Computed values

rhombohedral CeN2Th (R-3m) by DFT (r2SCAN) → ρ 9.73 g/cm³, signed distance to the hull of all other phases (positive above) 0 meV per atom, E_coh per atom 6.61 eV atom⁻¹, Fermi-level density of states 0.54 per eV per atom
rhombohedral Ba4NiO12Re2 (R-3m) by r²SCAN+U → per-atom electron population of the occupied Ba(5p) states 5.9, occupied Ba 5p band center relative to the valence band maximum -10.32 eV, per-atom electron population of the occupied Ni(3d) states 8.2, occupied Ni 3d band center relative to the valence band maximum -2.56 eV, per-atom electron population of the occupied Re(5d) states 3.8, occupied Re 5d band center relative to the valence band maximum -4.74 eV
monoclinic Cu4S3Se3Zr2 (Cm) by vdW-DF3-opt1 → calculated VBM–CBM gap 0.4 eV
monoclinic Cl4GaK2Tl (P2/m) by r²SCAN+rVV10 → energy separation between the two highest valence bands 0.08 eV
monoclinic Ca2PtZn (P21/m) by DFT (r2SCAN) (remark: metallic, and in good metals electrons carry most of the heat) → Pugh's ductility index (B/G) 2.24, longitudinal sound velocity v_L 3.67 km/s, transverse sound velocity 1.94 km/s, Debye sound velocity v_D 2.17 km/s, characteristic Debye temperature Θ 223 K, minimum lattice thermal conductivity κ_min 0.50 W/m-K
monoclinic AmO4P (P21/c) by DFT (r2SCAN) → depth of the opposite-spin VBM below the overall VBM 1.89 eV, width of the fully spin-polarized energy window above the CBM 2.59 eV
monoclinic C7H6P2 (P21) by DFT (LDA) (remark: doubtful: it includes the strain energy of another functional's geometry) → formation energy from the elements 0.1 eV atom⁻¹
TaFe3 (P4/mmm) by DFT (r2SCAN) → shear modulus G 74 GPa, modulus of elasticity 196 GPa
tetragonal Pt6RhZn (P4/mmm) by DFT (r2SCAN) → total DOS at the Fermi energy calculated with SOC 1.12 per eV per atom, spin-orbit-corrected cohesive energy E_coh 4.88 eV atom⁻¹
tetragonal Al4As5Ga (I-4) by PET-OMat-S (machine-learned potential) → formation energy from the elements -0.5 eV atom⁻¹
cubic Ni6PdSc12 (Im-3) by DFT (r2SCAN) → interstitial electron count per f.u. 0.91
triclinic C16H15N3OS (P-1) by r²SCAN + SOC → spin splitting ΔE_VB 0.00 meV, valence-band linear Rashba/Dresselhaus spin-splitting coefficient 0.00 eV Å, spin splitting of the conduction band 0.00 meV, spin-splitting coefficient α_CB 0.00 eV Å